{"compound": "ordered ZnTe0.5Se0.5", "space_group": "Cm", "system": "Ni_Zn, 2a site, fractional coordinates 0.24, 0, 0.75, growth limit where the defect forms most readily", "method": "r2SCAN+rVV10 with HSE06 band edges", "E_f(q = +1, E_F = E_VBM) [eV]": 0.91, "E_f(q = 0, E_F = E_VBM) [eV]": 0.76, "E_f(q = -1, E_F = E_VBM) [eV]": 1.97, "E_f(q = -2, E_F = E_VBM) [eV]": 4.33}
{"compound": "CdZnO2", "space_group": "Pna21", "system": "interstitial H, in the growth that favours it most", "method": "r2SCAN with HSE06 band edges", "E_f(q = +1, E_F = E_VBM) [eV]": -0.95}
{"compound": "Na2 O7 Sb4", "space_group": "C2/c", "system": "F_O, at (0.14, 0.14, 0.49), Wyckoff 8f, defect E_form minimized over allowed chemical potentials", "method": "r2SCAN with HSE06 band edges", "E_f(q = +1, E_F = E_VBM) [eV]": -1.25, "E_f(q = 0, E_F = E_VBM) [eV]": 1.78, "E_f(q = -1, E_F = E_VBM) [eV]": 4.54}
{"compound": "2H epsilon-GaSe", "system": "F_Se, 2g position, fractional coordinates 0, 0, 0.35, growth environment where the defect forms most readily", "method": "r2SCAN+rVV10 with HSE06 band edges", "E_f(q = +1, E_F = E_VBM) [eV]": 1.06, "E_f(q = 0, E_F = E_VBM) [eV]": 1.77, "E_f(q = -1, E_F = E_VBM) [eV]": 2.58}